{"compound": "Mg3In2S6", "space_group": "R3", "method": "evGW0 from r2SCAN", "least direct gap by evGW0 [eV]": 3.61}
{"compound": "BeBON", "space_group": "R3m", "method": "evGW0 from r2SCAN", "least direct gap by evGW0 [eV]": 8.92}